[GGA-PBEsol] ordered Sc3Sn0.5Ge0.5S2 (C2/m): unit cell volume = 446.4 Å³, number of atoms in the cell = 24
[r²SCAN+rVV10+SOC] BiZn2Ba2SbF2 (P4mm): unit cell volume = 192.8 Å³, number of atoms in the cell = 8
[r²SCAN] Zr3SiO8 (P4/mmm): unit cell volume (Z = 1) = 123.4 Å³, volume per atom = 10.29 Å³
[r²SCAN+SOC] Sc3Pt2 (P-3m1): unit cell volume = 101.1 Å³, number of atoms in the cell = 5, volume per atom = 20.22 Å³
[MACE-MPA-0 (machine-learned potential)] rhombohedral FeBiO3 (R3c): unit cell volume (hexagonal axes, 30 atoms) = 394.0 Å³
[r²SCAN+rVV10] β-KrF2: unit cell volume = 115.1 Å³, number of atoms in the cell = 6, volume per atom = 19.18 Å³
[r²SCAN+rVV10] RbC3O3 (C2/m): unit cell volume (28 atoms) = 373.0 Å³
[r²SCAN] BiFr4AsSb4 (Fmm2): unit cell volume = 2054 Å³, number of atoms in the cell = 40
[r²SCAN] InCoFeHf (F-43m): unit cell volume (16 atoms) = 249.1 Å³
[GGA-PBEsol] PtTl2Cl6 (Fm-3m): unit cell volume (Z = 4) = 912.2 Å³, volume per atom = 25.34 Å³
[r²SCAN+U] V2Cu2CaO8 (P-1): unit cell volume = 167.2 Å³, number of formula units Z = 1, volume per atom = 12.86 Å³
[MACE-MPA-0 (machine-learned potential)] Ga2AlP2As (P3m1): unit cell volume = 130.2 Å³, number of atoms in the cell = 6
[r²SCAN+rVV10] Sn3Tl2Mg3As8 (P-42m): unit cell volume = 1796 Å³, number of atoms in the cell = 64
[SevenNet-0+D3(BJ) (machine-learned potential)] Nb2O5 (I4/mmm): unit cell volume (14 atoms) = 273.3 Å³
[r²SCAN+SOC] YAg2CsCl6 (R-3): unit cell volume (hexagonal axes) = 1006 Å³, number of atoms in the cell = 30
[BLYP] tetragonal zircon VBiO4 (I41/amd): unit cell volume (24 atoms) = 365.3 Å³
[GGA-PBE] La2Zr2O7 (Fd-3m): unit cell volume = 1286 Å³, number of formula units Z = 8
[r²SCAN] ZnMo3Ti4 (R-3m): unit cell volume (hexagonal axes, Z = 3) = 381.4 Å³
[rev-vdW-DF2] HfSSe (C2/c): unit cell volume = 563.4 Å³, number of formula units Z = 8, volume per atom = 23.47 Å³
[r²SCAN] SrGeF6 (R-3): unit cell volume (hexagonal axes, Z = 3) = 353.4 Å³
[r²SCAN+rVV10] MoTeO5 (C2): unit cell volume = 369.3 Å³, number of atoms in the cell = 28
[r²SCAN+U] MnLi2O3 (P31m): unit cell volume (12 atoms) = 106.8 Å³, volume per atom = 8.900 Å³
[GGA-PBEsol] SnInNi (Amm2): unit cell volume = 113.6 Å³, number of formula units Z = 2
[r²SCAN] Hg2Pb3Se5 (R-3m): unit cell volume (hexagonal axes, 30 atoms) = 810.2 Å³, volume per atom = 27.01 Å³